We ran r2SCAN meta-GGA on CuNb₂O₆ in P1̄, No. 2 and found that its per-axis rms displacement of Cu atoms from equilibrium at 298 K is 0.092 Å, its per-axis rms displacement of Nb atoms from equilibrium at 298 K is 0.064 Å and its per-axis rms displacement of O atoms from equilibrium at 298 K is 0.090 Å.